Calculated properties

DFT-r2SCAN run on Ca2Pt7GaAs3 (I-4m2) finished: plasma frequency = 2.14 eV, rms Fermi velocity = 3.06 ×10⁵ m/s, resistivity times mean free path = 36.8 ×10⁻¹⁶ Ω m², lowest plasma frequency = 1.13 eV, highest plasma frequency = 2.50 eV, resistivity times mean free path along best axis = 26.9 ×10⁻¹⁶ Ω m²
DFT-r2SCAN run on NbW2Mo (Fm-3m) finished: formation energy = -0.04 eV/atom
r²SCAN+U run on Sr2Pb2CuFeO6 (Pmc21) finished: electrons per atom (filled shells, Fe 3d) = 5.7, band centre from the valence band top (filled shells, Fe 3d) = -5.87 eV, electrons per atom (filled shells, O 2p) = 5.2, band centre from the valence band top (filled shells, O 2p) = -3.02 eV
BLYP run on CaLuSeS (R3m) finished: formation energy = -1.92 eV/atom
r²SCAN and r²SCAN+rVV10 run on Rb2Se3 (Cmc21) finished: electronic permittivity = 5.08, ionic permittivity = 2.54, refractive index = 2.25, birefringence = 0.708, reflectance below the gap = 0.149, electronic polarisability = 22.7 Å³ per formula unit
r²SCAN + SOC run on Ca2CdAs2 (Cmc21), n-type conduction finished: Seebeck coefficient at 300 K (doping 1e+18 per cm³) = -314 μV/K, Seebeck coefficient at 300 K (doping 1e+19 per cm³) = -173 μV/K, Seebeck coefficient at 300 K (doping 1e+20 per cm³) = -99 μV/K, Seebeck coefficient at 300 K (doping 1e+21 per cm³) = -38 μV/K
r²SCAN50 run on C18H14O2Se2 (P-1), +3% biaxial strain parallel to (001) finished: computed band gap = 3.81 eV
r²SCAN+U and HSE06 run on CaLaFeTiO6 (Pc) finished: strongest infrared line = 226 cm-1, strongest infrared line's intensity = 2071 km/mol, total infrared intensity = 14387 km/mol, highest polar longitudinal frequency = 747 cm-1
r²SCAN+rVV10 run on glassy Ge0.5S0.3Sb0.2 (remark: a learned potential made the glass; its conductivities tend to be high) finished: Cahill-Pohl minimum thermal conductivity at 300 K = 0.46 W/(m K), Cahill-Pohl minimum thermal conductivity at high temperature = 0.48 W/(m K), longitudinal speed of sound = 3.47 km/s, transverse speed of sound = 1.95 km/s
SevenNet-l3i5 (machine-learned potential) run on AlGa2N2P (Imm2) finished: elastic Debye temperature = 454.7 K
r²SCAN+U run on K3ZnFe2F9 (C2) finished: Neel temperature = 38 K, mean field temperature = 74 K, Curie Weiss temperature = -84 K, magnon bandwidth = 9.3 meV, fastest magnon speed = 3.4 km/s, slowest magnon speed = 2.3 km/s
DFT-r2SCAN run on Mn2Co2NiPtGa2 (P-4m2) finished: electrons per atom (filled shells, Mn 3d) = 5.7, band centre from the Fermi level (filled shells, Mn 3d) = -2.53 eV, electrons per atom (filled shells, Co 3d) = 7.9, band centre from the Fermi level (filled shells, Co 3d) = -1.93 eV, electrons per atom (filled shells, Ni 3d) = 8.8, band centre from the Fermi level (filled shells, Ni 3d) = -2.31 eV
DFT-HSE06 run on glassy Al0.4286O0.4286N0.1429, hydrogen interstitial (remark: this method missed its lab check in oxides; a learned potential made the glass; only 3 of 6 sites gave a value) finished: standard deviation over sites of the vertical level above valence band (charge 0 to -1) = 1.23 eV
DFT-r2SCAN run on Ta2Rh2GaSb (I-42d) finished: gap slope with pressure = 0.0 meV/GPa, computed gap slope with log volume = 0.00 eV, computed least direct gap slope with log volume = 0.00 eV, hydrostatic bulk modulus = 185 GPa
SevenNet-l3i5 (machine-learned potential) run on FeRhCo2 (I-4m2), nickel-for-rhodium substitution, site fraction 1/8 finished: substitution energy = -0.73 eV
r²SCAN+U run on SrMnCr2O8 (P-3m1) finished: field gradient Vzz (Sr) = -11.0 ×10²¹ V/m², field gradient's asymmetry (Sr) = 0.00, quadrupole coupling size (Sr) = 81.4 MHz, highest NQR line (Sr) = 13.6 MHz, field gradient Vzz (Mn) = -2.30 ×10²¹ V/m², field gradient's asymmetry (Mn) = 0.00